Simulation summary

r2SCAN+rVV10 gives Cd2GeSe4 (space group I-42m) an electron density of states mass of 0.20 m_e, an effective density of conduction states at 300 K of 2.2e+18 per cm³, a distance to the next conduction band of 1.17 eV, a hole mass of 1.1 m_e, a hole density of states mass of 1.9 m_e and an effective density of valence states at 300 K of 6.5e+19 per cm³. DFT-r2SCAN predicts that La<sub>2</sub>Cu<sub>4</sub>AgAl<sub>3</sub> (space group P-4m2) has an interband ε2 (0.5 eV) of 92, an interband ε2 (0.75 eV) of 49, an interband ε2 (1 eV) of 33, an interband ε2 (1.25 eV) of 27, an interband ε2 (1.5 eV) of 17 and an interband ε2 (2 eV) of 13. PET-MAD-S 1.6 (machine-learned potential) predicts that substitutional zinc on the copper site (ZnCu) in Ca<sub>3</sub>Cu<sub>2</sub> (space group P4/mbm) (1 in 12) has a substitution energy of -0.3 eV. DFT-r2SCAN predicts that α-titanium(II) oxide(101) (TiO termination above TiO) has a work function of 2.7 eV. As measured, TiO (phase not stated) has a work function of 4.7 eV (photoemission spectroscopy). rev-vdW-DF2 gives La<sub>3</sub>CSb(10-10) (space group P6<sub>3</sub>/mmc) (18.1 Å film) a work function of 3.3 eV. SevenNet-0 (machine-learned potential) gives Al<sub>2</sub>SnS (space group I-42d) a lowest optical phonon at the zone centre (negative if imaginary) of 51.57 cm⁻¹. DFT-r2SCAN predicts that Li<sub>3</sub>PmBi<sub>2</sub>S<sub>6</sub> (space group C2/m) (remark: 4f levels left out) has an energy above hull of 0.0 meV/atom, a density of 4.95 g/cm³ and a formation energy with spin-orbit coupling of -1.204 eV/atom. PET-OMat-S+D3(BJ) (machine-learned potential) gives ordered Hf<sub>0.5</sub>Zr<sub>0.5</sub>O<sub>2</sub> (space group Pc) (-1% biaxial strain in the (001) plane) a volume of 11 Å³ per atom. DFT-r2SCAN gives EuGdPd2P2 (space group P63/mmc) (remark: the magnetic order is undecided) a net moment of 0.0 μB per atom. r2SCAN+SOC gives free carriers (electrons) in SnTeSe<sub>4</sub> (space group P2/m) (remark: The undoped crystal's own electrons and holes change the coefficient by 10 μV/K or more up to 10¹⁹ per cm³ at 300 K, up to 10²⁰ at 600 K and up to 10²⁰ at 900 K, and the second set's often at heavier doping and lower temperature too. Those values, of which some even have their sign reversed, hang on the overlap, and on giving electrons and holes the same relaxation time. r2SCAN can close a real gap. HSE06 gives these bands a gap of 0.22 eV) a Seebeck coefficient at 900 K (doping 1e+18 per cm³) of 38 μV/K, a Seebeck coefficient at 900 K (doping 1e+19 per cm³) of 30 μV/K and a Seebeck coefficient at 900 K (doping 1e+20 per cm³) of -40 μV/K. r2SCAN+SOC predicts that free carriers (electrons) in ordered Sr<sub>0.5</sub>Ca<sub>0.5</sub>O (space group I4<sub>1</sub>/amd) has a highest power factor over relaxation time (300 K) of 10 ×10¹⁰ W/(m K² s), a highest power factor over relaxation time (600 K) of 31 ×10¹⁰ W/(m K² s) and a highest power factor over relaxation time (900 K) of 55 ×10¹⁰ W/(m K² s). DFT-r2SCAN predicts that the chromium vanadium tungsten sulfide Cr4VWS12 (space group #38) has a bulk modulus of 31 GPa.